DFT results

| Compound | Theory | Formation enthalpy [eV/atom] |
|---|---|---|
| rhombohedral cesium germanium iodide | HSE06+D3 | -0.9 |